compound & space group & case & theory & remark & result \\
\hline
C$_7$H$_5$CuN$_5$O$_3$ & P-1 & - & r²SCAN+rVV10 & - & ΔE to next VB (same spin) 0.11 eV \\
iridarsenite (IrAs$_2$) & - & T/K = 300 & r²SCAN & - & median mean free path of heat carriers 140 nm; median velocity of the phonons responsible for heat conduction 2.8 km s⁻¹; median relaxation time τ of the heat carriers 43 ps \\
Ga6 Sc5 Zr1 & Cmmm & - & r²SCAN & - & Sc 3d PDOS at E$_F$ (states/eV/Sc atom) 0.71; Zr 4d PDOS at E$_F$ (states/eV/Zr atom) 0.95; Ga 4s PDOS at E$_F$ (states/eV/Ga atom) 0.059; Ga 4p PDOS at E$_F$ (states/eV/Ga atom) 0.15 \\
monoclinic ZrO2 & P21/c & - & r²SCAN & - & rms displacement of Zr along the a axis at 298 K 0.056 Å; rms vibrational amplitude of Zr in the b direction at 298 K 0.054 Å; r.m.s. amplitude of thermal vibration of Zr along the c-axis at T = 298 K 0.055 Å; rms displacement of O along the a axis at 298 K 0.072 Å; rms vibrational amplitude of O in the b direction at 298 K 0.075 Å; r.m.s. amplitude of thermal vibration of O along the c-axis at T = 298 K 0.074 Å \\
Al2 As2 Sr1 & P2/m & - & HSE & - & calculated E$_g$ 1.03 eV \\
Ga2InAsSb2 & Imm2 & - & r²SCAN-L & - & V/N 29.0 Å3/atom \\
Ruddlesden–Popper Ba$_3$Sn$_2$O$_7$ & - & Ho incorporated on the Ba sublattice, 4e site (0, 0, 0.19) & r²SCAN with HSE06 band edges & 4f levels left out & charge-state transition level (+/0) referenced to the VBM 3.52 eV; donor ionization energy (+/0) 0.02 eV \\
LaCo3Ga2 & P6/mmm & (20-21) surface, ending in half a plane of Ga over 2 Co & r²SCAN & - & outward relaxation of surface Ga atoms relative to the slab center 0.07 Å \\